DFT results

With DFT (PBEsol), we obtain for a neutral missing indium atom (VIn) (next to 4 P) in tetragonal In5N2P2Sb (I-4m2) (30-atom host supercell) a density of states N(E) averaged over approximately EF ± 0.4 eV of 0.287 states/eV per atom.
With v2-sregTM, we obtain for monoclinic Ta5S8 (C2/m) a density of states N(E) averaged over approximately EF ± 0.4 eV of 0.342 states/eV per atom.
Calculations on Zr4Mn (I4/m) with DFT-LDA yield a density of states N(E) averaged over approximately EF ± 0.4 eV of 1.194 states/eV per atom.
With DFT (PBEsol), we obtain for the neutral carbon interstitial (C_i) in cubic Fe13Si3 (Pm-3m) (32-atom host supercell) a density of states N(E) averaged over approximately EF ± 0.4 eV of 0.852 states/eV per atom, an electron spin polarization in an energy window around EF of 12.84 %, a total magnetic moment per cell of 44.47 μB and a maximum local spin moment of 2.533 μB.
Calculations on orthorhombic B5Al3PSb7 (Pmm2) with r²SCAN+D3(BJ) yield a density of states N(E) averaged over approximately EF ± 0.4 eV of 0.059 states/eV per atom.
Calculations on orthorhombic IrSbTe (Pmn2_1) with DFT (PBEsol) yield a density of states N(E) averaged over approximately EF ± 0.4 eV of 0.091 states/eV per atom and a maximum phonon frequency at Γ (simulation cell) of 224.3 cm^-1.
Calculations on orthorhombic TaSn2MnO8 (Immm) with DFT (PBEsol) yield a density of states N(E) averaged over approximately EF ± 0.4 eV of 0.139 states/eV per atom, an electron spin polarization in an energy window around EF of 90.18 % and a maximum local spin moment of 3.342 μB.
Calculations on orthorhombic AgSmGe (Cmc2_1) with DFT (PBEsol) yield a density of states N(E) averaged over approximately EF ± 0.4 eV of 2.652 states/eV per atom and a maximum local spin moment of 5.537 μB.
Calculations on tetragonal In4Ag15Sb (P4/mmm) with DFT (PBEsol) yield a density of states N(E) averaged over approximately EF ± 0.4 eV of 0.294 states/eV per atom.
Calculations on a copper atom occupying a palladium lattice site (CuPd) in tetragonal ZnPdYGe2 (I-4m2) (1 of 5 replaced) with HSE03 yield a density of states N(E) averaged over approximately EF ± 0.4 eV of 0.183 states/eV per atom.
Calculations on a rhenium atom occupying a manganese lattice site (ReMn) in tetragonal Mn2LaGeSi (I4mm) (1 of 10 replaced) with DFT (r2SCAN) yield a density of states N(E) averaged over approximately EF ± 0.4 eV of 0.555 states/eV per atom, an electron spin polarization in an energy window around EF of -27.98 %, a total magnetic moment per cell of 33.98 μB and a maximum local spin moment of 3.879 μB.
Calculations on a cobalt atom occupying a copper lattice site (CoCu) (next to 8 Cu and 4 Pt) in tetragonal Cu5AuPt2 (I4/mmm) (1 of 20 replaced) with DFT (r2SCAN) (remark: doubtful) yield a density of states N(E) averaged over approximately EF ± 0.4 eV of 0.406 states/eV per atom and an electron spin polarization in an energy window around EF of -9.39 %.
With DFT-LDA, we obtain for orthorhombic SnCd2S3 (Immm) a density of states N(E) averaged over approximately EF ± 0.4 eV of 0.133 states/eV per atom.
With hybrid DFT (HSE06), we obtain for Sr2YO3 (C2/m) a density of states N(E) averaged over approximately EF ± 0.4 eV of 0.203 states/eV per atom.
Calculations on trigonal V5S6 (P-31c) with DFT (PBEsol) yield a density of states N(E) averaged over approximately EF ± 0.4 eV of 0.656 states/eV per atom.
Calculations on a neutral Si-on-Cr antisite (site 2 of 2) in Cr5MnSi2 (P-4m2) (32-atom cell) with rSCAN yield a density of states N(E) averaged over approximately EF ± 0.4 eV of 0.744 states/eV per atom.